Computed values

Calculations on rhombohedral NaEuS2 (R-3m, No. 166) with DFT-PBEsol yield a resistivity ρa at T = 300 K of 43 micro-ohm cm and a ρ (I ∥ c) at 300 K of 250 micro-ohm cm. With DFT-r2SCAN, we obtain for orthorhombic SrZn2 (Imma, No. 74) a resistivity ρa at T = 300 K of 43 micro-ohm cm, an electrical resistivity along the b axis at 300 K of 52 micro-ohm cm and a ρ (I ∥ c) at 300 K of 48 micro-ohm cm. Calculations on orthorhombic Sc2Zn5Al (Amm2, No. 38) with DFT-r2SCAN yield a resistivity ρa at T = 300 K of 21 micro-ohm cm, an electrical resistivity along the b axis at 300 K of 26 micro-ohm cm and a ρ (I ∥ c) at 300 K of 19 micro-ohm cm. With DFT-r2SCAN, we obtain for hexagonal Ir (P63/mmc, No. 194) a resistivity ρa at T = 300 K of 7.9 micro-ohm cm and a ρ (I ∥ c) at 300 K of 8.2 micro-ohm cm. As measured, Ir (Fm-3m) has a resistivity of 5.3 μΩ cm (298 K, near room temperature). As measured, Ir (ccp, Fm-3m) has a resistivity of 4.71 μΩ cm (273 K). Calculations on tetragonal PrPt3B (P4mm, No. 99) with DFT-r2SCAN yield a resistivity ρa at T = 300 K of 8.3 micro-ohm cm and a ρ (I ∥ c) at 300 K of 8.1 micro-ohm cm. With DFT-PBEsol, we obtain for hexagonal CoRu3 (P-6m2, No. 187) a resistivity ρa at T = 300 K of 9.4 micro-ohm cm and a ρ (I ∥ c) at 300 K of 11 micro-ohm cm. Calculations on HfCuGe2 (P4/nmm) with PBEsol + spin-orbit coupling yield a resistivity ρa at T = 300 K of 18 micro-ohm cm and a ρ (I ∥ c) at 300 K of 33 micro-ohm cm.